First-principles data

At the r²SCAN+U level, monoclinic titanium(II) oxide (space group C2/m, no. 12) (absolute temperature 300 K) shows an upper cut-off frequency enclosing 50% of the integrated spectral thermal conductivity κ(ω) of 110 cm⁻¹ and an upper cut-off frequency enclosing 90% of the integrated spectral thermal conductivity κ(ω) of 218 cm⁻¹.

According to r²SCAN+rVV10, germanium(II) telluride (GeTe) (space group Pnma, no. 62) (absolute temperature 600 K) has an upper cut-off frequency enclosing 50% of the integrated spectral thermal conductivity κ(ω) of 41 cm⁻¹ and an upper cut-off frequency enclosing 90% of the integrated spectral thermal conductivity κ(ω) of 79 cm⁻¹.

According to r²SCAN+rVV10, Cu3NbTe2Se2 (space group Cmm2) (at 600 K) has an upper cut-off frequency enclosing 50% of the integrated spectral thermal conductivity κ(ω) of 35 cm⁻¹ and an upper cut-off frequency enclosing 90% of the integrated spectral thermal conductivity κ(ω) of 66 cm⁻¹.

According to r2SCAN, VSr2O4Cl (space group Pbcm, no. 57) (absolute temperature 600 K) has an upper cut-off frequency enclosing 50% of the integrated spectral thermal conductivity κ(ω) of 58 cm⁻¹ and an upper cut-off frequency enclosing 90% of the integrated spectral thermal conductivity κ(ω) of 252 cm⁻¹.

At the r²SCAN+U level, Ag2NiPdO4 (space group P2/m) (at 600 K) shows an upper cut-off frequency enclosing 50% of the integrated spectral thermal conductivity κ(ω) of 101 cm⁻¹ and an upper cut-off frequency enclosing 90% of the integrated spectral thermal conductivity κ(ω) of 230 cm⁻¹.

At the r²SCAN+U level, Mn2InTaO6 (space group R3) (at 300 K) shows an upper cut-off frequency enclosing 50% of the integrated spectral thermal conductivity κ(ω) of 54 cm⁻¹ and an upper cut-off frequency enclosing 90% of the integrated spectral thermal conductivity κ(ω) of 145 cm⁻¹.

At the r2SCAN level, HgAs2O6 (space group P-31m, no. 162) (absolute temperature 300 K) shows an upper cut-off frequency enclosing 50% of the integrated spectral thermal conductivity κ(ω) of 122 cm⁻¹ and an upper cut-off frequency enclosing 90% of the integrated spectral thermal conductivity κ(ω) of 378 cm⁻¹.

At the r²SCAN+U level, MnCo3MgO8 (space group C2, no. 5) (absolute temperature 600 K) shows an upper cut-off frequency enclosing 50% of the integrated spectral thermal conductivity κ(ω) of 121 cm⁻¹ and an upper cut-off frequency enclosing 90% of the integrated spectral thermal conductivity κ(ω) of 328 cm⁻¹.